First-principles data

crystal, symmetry, case, method, remark, result
NaSnP, "P63mc, No. 186", hole-type charge carriers, HSE06 with spin–orbit coupling, -, Seebeck coefficient at 900 K and a carrier concentration of 1e+18 cm⁻³ 549 μV K⁻¹; Seebeck coefficient at 900 K and a carrier concentration of 1e+19 cm⁻³ 465 μV K⁻¹; Seebeck coefficient at 900 K and a carrier concentration of 1e+20 cm⁻³ 268 μV K⁻¹; Seebeck coefficient at 900 K and a carrier concentration of 1e+21 cm⁻³ 86 μV K⁻¹
In2Se3, "I41/amd, No. 141", -, r²SCAN with spin–orbit coupling, -, spin-orbit-induced spin splitting in the valence band 0.00 meV; valence-band spin-splitting coefficient α 0.00 eV Å; spin splitting ΔCB 0.00 meV; spin-splitting strength α in the conduction band 0.00 eV Å
PaPt5, F-43m, -, r2SCAN meta-GGA, -, phonon free energy Fph(50 K) 18 meV/atom; phonon free energy Fph(100 K) 10 meV/atom; phonon free energy Fph(200 K) -20 meV/atom; phonon free energy Fph(298 K) -62 meV/atom; phonon free energy Fph(600 K) -235 meV/atom; phonon free energy Fph(1000 K) -524 meV/atom
KHgPdCl6, "C2, No. 5", -, r²SCAN+rVV10 shifted to the HSE06 gap, -, "calculated absorption onset relative to the band gap 0.05 eV; direct-transition absorption onset at α = 10 × 10⁴ cm⁻¹ 3.22 eV; linear absorption coefficient (direct transitions, 589 nm) 0.00 per μm; maximum theoretical PV efficiency for a 0.5-micrometer-thick absorber (direct absorption only) 10.4 %"
PrCuO3, "R-3c, No. 167", -, DFT (PBEsol), -, DOS near EF (about ±0.2 eV) 1.583 states/eV per atom; spin polarization near the Fermi level 75.06 %; highest spin magnetic moment among all atomic sites 1.504 μ_B
Ca3SiO (100) [Pnma] on Ca3SnO (110) [Pm-3m], -, -, r²SCAN+rVV10 with HSE06 band edges, -, ΔEv (Ca3SiO relative to Ca3SnO) -0.47 eV; ΔEc (Ca3SiO relative to Ca3SnO) -0.16 eV
InGaSiF6, "P3m1, No. 156", -, r2SCAN meta-GGA, -, K/G 3.28; longitudinal elastic wave velocity (vl) 2.55 km s⁻¹; shear-wave speed cs 1.19 km s⁻¹; vm 1.33 km s⁻¹; Debye temperature 160 K; glass limit of κ_lat 0.44 W/mK
amorphous Si21.6B9Ca7.3Y2.8O41.5N17.8, -, -, r²SCAN+rVV10, a learned potential made the glass, average Born effective charge of B 2.05 e; average Born effective charge of Ca 2.42 e; average Born effective charge of N -2.16 e; average Born effective charge of O -1.85 e; average Born effective charge of Si 3.21 e; average Born effective charge of Y 3.57 e